DFT results

Fd-3m YPt2(100) on Pnma Cs2S(100) by r2SCAN+rVV10 with HSE06 band edges (remark: this method failed a lab check: a barrier's change between two metals on one substrate) -> electron barrier 0.64 eV, hole barrier 2.58 eV